YbGa2Ge3 in Cmc21; r²SCAN; energy above hull: 0.0 meV/atom; cohesive energy: 3.58 eV/atom; states at Fermi level: 0.18 per eV per atom; unenhanced Sommerfeld coefficient: 2.58 mJ/(mol K²); density: 6.86 g/cm³; formation energy with spin-orbit coupling: -0.353 eV/atom
rhombohedral Pr2Fe17C3 in #166; r²SCAN; energy above hull: 70 meV/atom; states at Fermi level: 0.46 per eV per atom; unenhanced Sommerfeld coefficient: 23.8 mJ/(mol K²); density: 7.41 g/cm³; net moment without 4f moments: 42.17 μB per formula unit
Ce3BiTe2 in P-3m1; r2SCAN+rVV10; energy above hull: 1 meV/atom; cohesive energy: 4.95 eV/atom; states at Fermi level: 0.81 per eV per atom; unenhanced Sommerfeld coefficient: 11.46 mJ/(mol K²); density: 7.25 g/cm³; formation energy with spin-orbit coupling: -1.500 eV/atom
orthorhombic Pd2InSi in #59; r²SCAN; energy above hull: 49 meV/atom; cohesive energy: 4.35 eV/atom; states at Fermi level: 0.28 per eV per atom; unenhanced Sommerfeld coefficient: 2.64 mJ/(mol K²); density: 8.46 g/cm³
orthorhombic Cr5Fe in #65; r²SCAN; energy above hull: 144 meV/atom; cohesive energy: 3.54 eV/atom; states at Fermi level: 0.18 per eV per atom; unenhanced Sommerfeld coefficient: 2.52 mJ/(mol K²); density: 6.99 g/cm³
beta-Mn3Al9Si; r²SCAN; energy above hull: 0.0 meV/atom; cohesive energy: 3.83 eV/atom; states at Fermi level: 0.38 per eV per atom; unenhanced Sommerfeld coefficient: 11.6 mJ/(mol K²); density: 3.90 g/cm³
rhombohedral SrMo6Te8 in #148; r2SCAN+rVV10; energy above hull: 26 meV/atom; cohesive energy: 4.36 eV/atom; states at Fermi level: 0.44 per eV per atom; unenhanced Sommerfeld coefficient: 15.6 mJ/(mol K²); density: 7.30 g/cm³; formation energy with spin-orbit coupling: -0.484 eV/atom
BaAg2GaO4 in I222; r²SCAN; energy above hull: 76 meV/atom; cohesive energy: 4.22 eV/atom; states at Fermi level: 0.45 per eV per atom; unenhanced Sommerfeld coefficient: 8.48 mJ/(mol K²); density: 6.77 g/cm³
tetragonal HfAsP in #129; r²SCAN; energy above hull: 52 meV/atom; cohesive energy: 5.11 eV/atom; states at Fermi level: 0.35 per eV per atom; unenhanced Sommerfeld coefficient: 2.46 mJ/(mol K²); density: 9.02 g/cm³; formation energy with spin-orbit coupling: -0.905 eV/atom
tetragonal Ba3Ta2O7 in #139; r²SCAN; energy above hull: 44 meV/atom; cohesive energy: 6.58 eV/atom; states at Fermi level: 0.23 per eV per atom; unenhanced Sommerfeld coefficient: 6.5 mJ/(mol K²); density: 8.15 g/cm³; formation energy with spin-orbit coupling: -3.090 eV/atom
CaLa3Cu4 in P4/mmm; r²SCAN; energy above hull: 56 meV/atom; cohesive energy: 3.78 eV/atom; states at Fermi level: 0.79 per eV per atom; unenhanced Sommerfeld coefficient: 14.96 mJ/(mol K²); density: 6.22 g/cm³
HfIr3Ga2 in P4/mmm; r²SCAN; energy above hull: 86 meV/atom; cohesive energy: 6.25 eV/atom; states at Fermi level: 0.22 per eV per atom; unenhanced Sommerfeld coefficient: 3.18 mJ/(mol K²); density: 16.6 g/cm³; formation energy with spin-orbit coupling: -0.661 eV/atom
Nb3Mn in Fm-3m; r²SCAN; energy above hull: 82 meV/atom; cohesive energy: 5.56 eV/atom; states at Fermi level: 0.98 per eV per atom; unenhanced Sommerfeld coefficient: 9.24 mJ/(mol K²); density: 8.29 g/cm³
monoclinic La3Al2Ge4 in #12; r²SCAN; energy above hull: 57 meV/atom; cohesive energy: 4.57 eV/atom; states at Fermi level: 0.40 per eV per atom; unenhanced Sommerfeld coefficient: 8.55 mJ/(mol K²); density: 5.90 g/cm³
rhombohedral Ni3Cu2 in #166; r²SCAN; energy above hull: 39 meV/atom; cohesive energy: 4.31 eV/atom; states at Fermi level: 1.05 per eV per atom; unenhanced Sommerfeld coefficient: 12.30 mJ/(mol K²); density: 9.30 g/cm³
tetragonal ScWRh6 in #123; r²SCAN; energy above hull: 0.0 meV/atom; cohesive energy: 6.08 eV/atom; states at Fermi level: 0.56 per eV per atom; unenhanced Sommerfeld coefficient: 10.56 mJ/(mol K²); density: 12.21 g/cm³; formation energy with spin-orbit coupling: -0.494 eV/atom
orthorhombic Sr4Cu3Al in #25; r²SCAN; energy above hull: 88 meV/atom; cohesive energy: 2.87 eV/atom; states at Fermi level: 0.73 per eV per atom; unenhanced Sommerfeld coefficient: 13.68 mJ/(mol K²); density: 3.98 g/cm³
orthorhombic MgAu2Ga3 in #71; r²SCAN; energy above hull: 47 meV/atom; cohesive energy: 3.13 eV/atom; states at Fermi level: 0.26 per eV per atom; unenhanced Sommerfeld coefficient: 3.60 mJ/(mol K²); density: 9.55 g/cm³; formation energy with spin-orbit coupling: -0.308 eV/atom
orthorhombic SnTeSe in #62; r2SCAN+rVV10; energy above hull: 85 meV/atom; cohesive energy: 3.12 eV/atom; states at Fermi level: 0.12 per eV per atom; unenhanced Sommerfeld coefficient: 0.87 mJ/(mol K²); density: 5.65 g/cm³; formation energy with spin-orbit coupling: -0.232 eV/atom
tetragonal Sc4Mg5Zr in #123; r²SCAN; energy above hull: 33 meV/atom; cohesive energy: 3.05 eV/atom; states at Fermi level: 0.93 per eV per atom; unenhanced Sommerfeld coefficient: 21.9 mJ/(mol K²); density: 2.84 g/cm³
tetragonal ScCoNi2C in #123; r²SCAN; energy above hull: 83 meV/atom; cohesive energy: 5.37 eV/atom; states at Fermi level: 0.38 per eV per atom; unenhanced Sommerfeld coefficient: 4.45 mJ/(mol K²); density: 6.83 g/cm³
tetragonal Y2TiNi4Ge3 in #115; r²SCAN; energy above hull: 55 meV/atom; cohesive energy: 5.01 eV/atom; states at Fermi level: 0.55 per eV per atom; unenhanced Sommerfeld coefficient: 13.0 mJ/(mol K²); density: 7.05 g/cm³
orthorhombic Ag2Au3Al in #65; r²SCAN; energy above hull: 19 meV/atom; cohesive energy: 3.45 eV/atom; states at Fermi level: 0.28 per eV per atom; unenhanced Sommerfeld coefficient: 3.96 mJ/(mol K²); density: 13.59 g/cm³; formation energy with spin-orbit coupling: -0.184 eV/atom
hexagonal Ca6CuSb2 in #189; r2SCAN+rVV10; energy above hull: 48 meV/atom; cohesive energy: 3.24 eV/atom; states at Fermi level: 0.13 per eV per atom; unenhanced Sommerfeld coefficient: 2.70 mJ/(mol K²); density: 3.37 g/cm³; formation energy with spin-orbit coupling: -0.682 eV/atom